First-principles data

Cu₃TaTeSe₃ (R3m) by DFT-r2SCAN -> heat of formation -0.53 eV/atom
Co₃ZnGa₃ (Pmma) by DFT-r2SCAN -> heat of formation -0.14 eV/atom
Pd5Al6 (Immm) by DFT-r2SCAN -> heat of formation -0.83 eV/atom
C6H10NNaO9S (P-1) by r2SCAN+rVV10 -> heat of formation -0.75 eV/atom
BaLaAgCl₆ (P-31c) by r2SCAN+rVV10 -> heat of formation -2.32 eV/atom
BiGeS4 (C2/m) by r2SCAN+rVV10 -> heat of formation -0.32 eV/atom
TaRe₂Mn (Fm-3m) by DFT-r2SCAN -> heat of formation -0.10 eV/atom
Cu₂MgF₆ (Pnnm) by r2SCAN+U -> heat of formation -2.49 eV/atom